Calculated properties

MACE-MPA-0 (machine-learned potential) predicts that MgScHf [I4mm] has an elastic constant C44 of 59.04 GPa, a Poisson's ratio (Hill average) of 0.253, a longitudinal speed of sound in a polycrystal of 4.349 km/s, a transverse speed of sound in a polycrystal of 2.502 km/s and an elastic Debye temperature of 291.7 K.

r2SCAN+rVV10 with HSE06 band edges gives the cubic LaMg(100)/tetragonal CdZnTe₂(001) [zincblende (100)] interface (remark: this method failed a lab check: a barrier's change between two metals on one substrate) an electron barrier of 0.71 eV and a hole barrier of 0.82 eV.

r2SCAN+U predicts that TlPuV2O8 [C2/m] has a mean Bader basin volume (Tl) of 31.2 Å³, a mean Bader basin volume (Pu) of 14.8 Å³, a mean Bader basin volume (V) of 7.8 Å³ and a mean Bader basin volume (O) of 18.0 Å³.

r²SCAN gives TiAsTe [Immm] a vibrational free energy (50 K) of 32 meV/atom, a vibrational free energy (100 K) of 29 meV/atom, a vibrational free energy (200 K) of 12 meV/atom, a vibrational free energy (298 K) of -16 meV/atom, a vibrational free energy (600 K) of -145 meV/atom and a vibrational free energy (1000 K) of -375 meV/atom.

MACE-MPA-0 (machine-learned potential) gives Ba₂SrReO₆ [C2/m] a lowest optical phonon at the zone centre (negative if imaginary) of 44.71 cm⁻¹.

r²SCAN gives Y₆SiGe₅ [C2] a mean distance from the Y site to its 7 nearest neighbours of 3.035 Å.

HSE06 predicts that Sr₂MgH₆ [P3̄m1] has a theoretical band gap of 3.73 eV.

r²SCAN gives PdCuIn [I4mm] (remark: metallic, and in good metals electrons carry most of the heat) a bulk over shear modulus of 5.76, a longitudinal sound speed of 4.04 km/s, a transverse sound speed of 1.52 km/s, a mean sound speed of 1.72 km/s, a Debye temperature of 205 K and a minimum lattice thermal conductivity of 0.63 W/(m K).

r2SCAN+rVV10 gives SrTi₃Bi₄ [Fmmm] a field gradient Vzz (Sr) of -0.43 ×10²¹ V/m², a field gradient's asymmetry (Sr) of 0.89, a quadrupole coupling size (Sr) of 3.18 MHz and a highest NQR line (Sr) of 0.494 MHz.

r²SCAN gives Co3Sn2Sb [P4/mmm] (remark: doubtful) a refractive index at 589 nm of 3.182.

PET-OMat-S+D3(BJ) (machine-learned potential) predicts that Ga6TeSe2S3 [P3m1] has an elastic constant C44 of 9.26 GPa and a Poisson's ratio (Hill average) of 0.249.

r²SCAN gives Hf₅Ti [P6̄2m] a permittivity at 633 nm (ε1) of 2.1 and a permittivity at 633 nm (ε2) of 27.

r2SCAN+U+rVV10 gives FeUI6 [C2/m] an energy above hull of 0.0 meV/atom, a density of 5.49 g/cm³ and a formation energy with spin-orbit coupling of -0.819 eV/atom.

r²SCAN gives MgCu4Al8 [I4/mmm] a wavelength (dip in reflectance) of 670 nm and a reflectance (dip in reflectance) of 72 %.

r²SCAN predicts that a Fe₆Ge₅(110) slab [C2/m] (terminated by half a plane of FeGe over Ge and, on the other side, terminated by half a plane of FeGe over 2 Ge) has a mean surface energy of 1.41 J/m² and a mean tensile surface stress averaged over directions of 1.7 N/m.

GGA-PBEsol gives V₃Mo [P4/mmm] a volume of 13.5 Å³/atom.

HSE06 gives a Br dopant on a Cl site in Eu₂H₃Cl [P3̄m1] (1 in 4) a theoretical widest gap near the Fermi level of 1.477 eV, a theoretical gap between filled and empty levels of 1.477 eV, a net spin moment of the cell of 56 μB and a largest spin moment on one atom of 6.818 μB.

r2SCAN+D3(BJ) gives PtGe3S4Se2Te2 [P1] a bulk modulus of 38 GPa.

PET-OMat-S (machine-learned potential) predicts that RhAgPtNiAl₄ [Pmmm] has a lowest optical phonon at the zone centre (negative if imaginary) of 43.20 cm⁻¹.

GGA-PBEsol predicts that ZrIr₂Zn [P4/mmm] (-0.75% biaxial strain in the (110) plane) has a volume of 15.1 Å³/atom.

r²SCAN predicts that Li₆WP₄ [P6₃mc] has a theoretical band gap of 1.49 eV.

r²SCAN gives CuHfSnS₄ [Imma] a unscreened plasma energy of free electrons of 2.46 eV, a least unscreened plasma energy over polarisations of 1.88 eV, a lowest plasmon of 0.90 eV, a width of clear window above plasmon of 0.14 eV, a sunlight absorbed by an opaque piece of 68 % and a daylight through a 10 nm film of 51 %.

r2SCAN+rVV10 predicts that Ru(HF2)F3 [C2/c] has an electron mass (at 20° from [101]) of 29 m_e.

GGA-PBEsol predicts that InSe [I4/mmm] has a volume of 32.2 Å³/atom.